Simulation summary

Q: What does r²SCAN+rVV10 give for AlGaMnSe4 (I-4)?
A: The field gradient Vzz (Mn) is 1.43 ×10²¹ V/m², the field gradient's asymmetry (Mn) is 0.00, the quadrupole coupling size (Mn) is 11.4 MHz, the highest NQR line (Mn) is 3.42 MHz, the field gradient Vzz (Ga) is 0.63 ×10²¹ V/m² and the field gradient's asymmetry (Ga) is 0.01.